Computed values

r2SCAN gives EuHfGe2O7 (C2) a 4s-projected electron count per Ge site in the occupied bands of 0.5, a centroid of the occupied Ge 4s PDOS (EF = 0) of -11.52 eV, a 4p-projected electron count per Ge site in the occupied bands of 0.9, a centroid of the occupied Ge 4p PDOS (EF = 0) of -8.41 eV, a 2p-projected electron count per O site in the occupied bands of 4.8 and a centroid of the occupied O 2p PDOS (EF = 0) of -6.60 eV.
r2SCAN with spin–orbit coupling predicts that electrons in Be2(BO3)(OH)·H2O (P1) has a S (600 K, doping 1e+18 cm⁻³) of -505 μV K⁻¹, a S (600 K, doping 1e+19 cm⁻³) of -309 μV K⁻¹ and a S (600 K, doping 1e+20 cm⁻³) of -132 μV K⁻¹.
PBEsol predicts that vanadium aluminium carbide MAX phase has a cell volume per atom of 11.7 Å3/atom.
r2SCAN predicts that Mg2Zn6Ga (P-3m1) has an interband ε2 at 0.5 eV of 89, an interband ε2 at 0.75 eV of 63, an interband ε2 at 1 eV of 79, an interband ε2 at 1.25 eV of 64, an interband ε2 at 1.5 eV of 72 and an interband ε2 at 2 eV of 39.
HSE06 with spin–orbit coupling gives holes in Y3BiO7 (Cmcm) a S (300 K, doping 1e+18 cm⁻³) of 586 μV K⁻¹, a S (300 K, doping 1e+19 cm⁻³) of 389 μV K⁻¹, a S (300 K, doping 1e+20 cm⁻³) of 200 μV K⁻¹ and a S (300 K, doping 1e+21 cm⁻³) of 67 μV K⁻¹.
r2SCAN+rVV10 predicts that C7H7BrN2O (P-1) has a B/G of 2.62, a longitudinal wave speed cL of 3.36 km/s, a sound velocity vT (shear mode) of 1.69 km/s, a Debye-averaged speed of sound of 1.89 km/s, a Debye temperature (ΘD) of 259 K and a minimum lattice thermal conductivity of 0.79 W/(m K).
r2SCAN gives lanthanum oxysulphate (C2/c) a single-axis rms displacement u_rms (La, 0 K) of 0.033 angstrom, a single-axis rms displacement u_rms (S, 0 K) of 0.042 angstrom and a single-axis rms displacement u_rms (O, 0 K) of 0.061 angstrom.
r2SCAN predicts that La3AuO6 (P2/m) has a me* along b of 0.73 mₑ, an electron effective mass along an axis tilted 22 degrees from [10−1] of 1.7 mₑ and an electron effective mass along an axis tilted 10 degrees from [101] of 4.5 mₑ.
r2SCAN+rVV10 gives Ba8As5I (I-4) an E_above_hull of 0.0 meV per atom, an E_coh of 3.97 eV atom⁻¹, a density of 5.28 g/cc and a heat of formation with spin-orbit effects included of -1.496 eV atom⁻¹.
r2SCAN+rVV10 with HSE06 band edges gives Cd vacancy in CsCdAsSe3 (P21/c) (in the growth that favours it most) a formation energy ΔEf with the Fermi level at the center of the bandgap of 0.78 eV.
r2SCAN gives Hf5Si3 (P63/mcm) (at 600 K) a median mean free path of heat carriers of 59 nm, a median vg of heat-carrying phonons of 2.6 km/s and a median relaxation time τ of the heat carriers of 26 ps.
r2SCAN gives Ca2La2MgTi3O12 (P1) a 5d-projected electron count per La site in the occupied bands of 1.2, a normalized first moment of the occupied La 5d projected density of states about the VBM of -2.56 eV, a 4f-projected electron count per La site in the occupied bands of 0.2, a normalized first moment of the occupied La 4f projected density of states about the VBM of -1.50 eV, a 3d-projected electron count per Ti site in the occupied bands of 2.0 and a normalized first moment of the occupied Ti 3d projected density of states about the VBM of -3.04 eV.
r2SCAN predicts that ZrNiAl2 (Pnma) has a bare intraband plasma frequency ħω_p of 2.52 eV, a lowest of the three principal unscreened plasma energies of 2.09 eV, a lowest-energy plasmon of 16.67 eV, a −ε′/ε″ (633 nm) of 0.10, a solar absorptivity of the opaque material of 44 % and a fraction of daylight transmitted by a 10-nm-thick film of 27 %.
r2SCAN gives CsTl (Fddd) an elastic shear modulus of 5.2 GPa, an elastic modulus (E) of 13.4 GPa, a Poisson's ratio of 0.28, a density of 5.75 g/cc, a bulk modulus B of 10.0 GPa and a universal anisotropy index (5G_V/GR + KV/KR − 6) of 0.71.
r2SCAN gives the (100) surface of SrSnS2F (P4/nmm) (7.8 Å film) a mean nearest-neighbour distance of 2.445 angstrom, a film thickness t from the outermost nuclear positions of 6.356 angstrom and a minimum distance between any two atoms of 2.339 angstrom.
LDA gives ordered In0.8Ga0.2Sb (R-3m) a density of states N(E) averaged over approximately EF ± 0.2 eV of 0.600 states/eV per atom.